DFT results

Fe₆Ga₂C (space group P4/mmm) was studied in LDA (VWN), where its total magnetic moment per formula unit equals 9.86 μB.
Within HSEsol, HfBrCl (space group P2₁/m) is found to have a total magnetic moment per formula unit of 0.00 μB.
Cs5InPb8 (space group R-3m) was studied in r2SCAN+rVV10, where its total magnetic moment per formula unit equals 0.00 μB.
NaRa7Pt (space group I4mm) was studied in DFT-r2SCAN, where its total magnetic moment per formula unit equals 0.00 μB.